Simulation summary

| Formula | Symmetry | Case | Functional | Remark | Result |
|---|---|---|---|---|---|
| IGZO | P2/m | Li–vacancy complex (LiZn–VGa), an ordered alloy | r2SCAN | the host may rearrange around Li_Zn–v_Ga(+2); the host may rearrange around Li_Zn–v_Ga(+1); Li_Zn–v_Ga can rearrange into a lower defect | E(2+/+) - E_VBM -0.17 eV |
| Ge in place of Si at the interface of SiO2 on Si(001), abrupt model | - | 1.69×10¹⁴ per cm² | r2SCAN | energies inside the oxide are probably several eV too high; an idealized interface; this method failed its lab check | energy at the Si site in bulk SiO2 relative to the main interface site 3.85 eV |